Calculated properties

## Fe2Pd6Ag (No. 12)
DFT (r2SCAN) results
net moment per formula unit: 8.21 μB

## TiAg (No. 129)
DFT (r2SCAN) results
net moment per formula unit: 0.21 μB

## WReSe4 (No. 187)
DFT (PBEsol) results
net moment per formula unit: 0.22 μB

## PaAu2Tl (Fm-3m)
DFT (r2SCAN) results
net moment per formula unit: 0.00 μB

## Zr3SiC2 (No. 194)
DFT (r2SCAN) results
net moment per formula unit: 0.00 μB

## TiCo (No. 221)
DFT (PBE) results
remark: not the ground state; doubtful
net moment per formula unit: 0.88 μB

## NiCuAl2 (No. 225)
DFT (r2SCAN) results
net moment per formula unit: 0.00 μB

## Sr2C12HF (P3m1)
DFT (r2SCAN) results
remark: the magnetic order is undecided
net moment per formula unit: 0.72 μB

## IrPt2Fe (Pmmm)
MN15-L results
remark: not the ground state
net moment per formula unit: 4.92 μB

## NaYbSiO4 (No. 62)
DFT (r2SCAN) results
net moment per formula unit: 1.00 μB

## LiMgZnTa2N5 (No. 9)
DFT (r2SCAN) results
net moment per formula unit: 0.00 μB

## Rh4Pt6NiRu (No. 2)
DFT (r2SCAN) results
remark: another spin order may be lower
net moment per formula unit: 4.32 μB